DFT results

R-3m PdCoO2(0001) on Fm-3m ZrO2(111)
functional: r²SCAN+rVV10 with HSE06 band edges
remark: this method failed a lab check: a barrier's change between two metals on one substrate
electron barrier: 1.89 eV
hole barrier: 3.11 eV

ordered La₃SiTe₁.₅Se₀.₅ in C2/m
functional: r²SCAN+rVV10
nearest neighbours (La–Si): 2.98 Å
nearest neighbours (La–Se): 3.10 Å
nearest neighbours (La–Te): 3.25 Å